r2SCAN+rVV10 shifted to the HSE06 gap gives Cs3RbHg2Cl8 (space group P-3m1) a long-wavelength limit of the optical refractive index n∞ of 1.67, an electronic part of the relative permittivity (εel) of 2.78, a refractive index at a wavelength of 589 nm of 1.70, an optical birefringence (λ → ∞) of 0.081, a birefringence (λ = 589 nm) of 0.088 and a V-number of 31.